Calculations on rhombohedral Ga₃ZnCu₄ (R3̄m) with HSE yield a unit-cell volume (hexagonal axes, 24 atoms) of 324.7 Å³.

Calculations on LaTaSi (P4/nmm) with optB86b-vdW yield a unit-cell volume (Z = 2) of 135.4 Å³.